Calculated properties

formula  space group  theory  lowest q = 0 optical phonon wavenumber at the r2SCAN+U level (negative for an unstable mode) [cm^-1]  r2SCAN+U wavenumber of the highest optical mode at Γ excluding the non-analytical term [cm^-1]  lowest phonon frequency at cell-doubling wave vectors (r2SCAN+U, negative if imaginary) [cm^-1]  largest imaginary phonon frequency (r2SCAN+U, reported as negative, 0 if none) [cm^-1]  upper limit of the r²SCAN+U phonon spectrum [cm^-1]  average vibrational frequency from r2SCAN with a Hubbard U correction [cm^-1]
HfTiF6  Fm-3m  harmonic phonons (r²SCAN+U, with PBEsol+U's Born charges)  11  638  13  0  643  258